First-principles data

formula & space group & case & method & result \\
\hline
CuNaO$_{2}$ & C2/m, No. 12 & 300 K & r2SCAN & median v$_{g}$ of heat-carrying phonons along the direction of lowest κ 1.7 km s⁻¹; median heat-carrier lifetime in the least thermally conductive direction 7.2 ps \\
Ti2IrCu & Fm-3m & - & r2SCAN & ε″ (interband, 3 eV) 12; ε″ (interband, 5 eV) 15 \\